DFT results

According to DFT-PBEsol, SnPbGe7Si in Cm, #8 has a density of states within about 0.4 eV of the Fermi level of 0.086 states/eV per atom, a highest zone-centre vibration of the computed cell of 347.1 cm⁻¹ and an energy of mixing from Sn2Ge7Si and Pb2Ge7Si in the Imm2 structure of 0.953 meV/atom.